Simulation summary

Formula; Symmetry; Functional; Formation energy E_f at the RPA level [eV/atom]; E_coh (RPA) [eV/atom]
CaSbO2I; P21/m; the RPA on formation and cohesion (on r2SCAN's orbitals); -2.02; 4.09